First-principles data

| crystal | symmetry | functional | remark | net moment [μB per formula unit] |
|---|---|---|---|---|
| PtNi2 | C2/m | EV93 | - | 1.77 |
| Ni2Cu3 | Immm | MVS | another spin order may be lower | 1.21 |
| KHgBi | P6_3/mmc | DFT (r2SCAN) | - | 0.00 |
| CoPd4Al5 | P4/mmm | hybrid DFT (HSE06) | - | 1.47 |